Computed values

SrSc<sub>2</sub>O<sub>4</sub> (No. 227) by r²SCAN => unit cell volume 793.0 Å³, number of formula units Z 8, volume per atom 14.16 Å³
YPdRuO<sub>5</sub> (No. 55) by r²SCAN => unit cell volume (Z = 4) 379.5 Å³
ScPt<sub>2</sub>Cu (No. 123) by r²SCAN => unit cell volume (4 atoms) 60.24 Å³, volume per atom 15.06 Å³
WMnRu<sub>2</sub> (No. 225) by r²SCAN => unit cell volume 229.4 Å³, number of formula units Z 4
Hf<sub>2</sub>RuIr (No. 225) by MACE-MPA-0 (machine-learned potential) => unit cell volume (16 atoms) 278.2 Å³, volume per atom 17.39 Å³
PtAg4 (Immm) by SevenNet-l3i5 (machine-learned potential) => unit cell volume (10 atoms) 175.4 Å³, volume per atom 17.54 Å³
Li<sub>3</sub>SbO<sub>4</sub> (No. 139) by WC => unit cell volume (16 atoms) 152.3 Å³
MgPd<sub>3</sub> (No. 139) by PET-MAD-S 1.6 (machine-learned potential) => unit cell volume 122.0 Å³, number of formula units Z 2, volume per atom 15.26 Å³
Ca<sub>2</sub>Nb<sub>2</sub>Ni<sub>11</sub>Pd (No. 139) by GGA-PBEsol => unit cell volume (32 atoms) 414.1 Å³
Os<sub>2</sub>HgZn<sub>4</sub>Ga (No. 166) by RPBE => unit cell volume (hexagonal axes, 24 atoms) 368.9 Å³, volume per atom 15.37 Å³
RbPrO<sub>2</sub> (No. 166) by GGA-PBEsol => unit cell volume (hexagonal axes, Z = 3) 217.5 Å³
Ta<sub>4</sub>AlGe (No. 97) by GGA-PBEsol => unit cell volume 199.2 Å³, number of atoms in the cell 12